When recoil-free γ-ray resonance absorption by ruthenium-99 in Ca-Ru-Ga compound CaRuGa in P4/nmm is calculated with r2SCAN meta-GGA, the δIS (Ru, rel. to Ru metal) is -0.52 mm/s, the electric quadrupole interaction parameter eQV_zz for ruthenium is 0.74 mm/s, the main component Vzz of the EFG tensor at Ru is 9.61 ×10²¹ V/m² and the (Vxx − Vyy)/Vzz at the Ru site is 0.00.